First-principles data

1. YP6 [Pm-3m]: GGA-PBEsol conventional cell volume 173.0 Å³, number of atoms in the cell 7
2. MgC2 [I4/mmm]: PET-OMAD-S (machine-learned potential) conventional cell volume (Z = 2) 72.16 Å³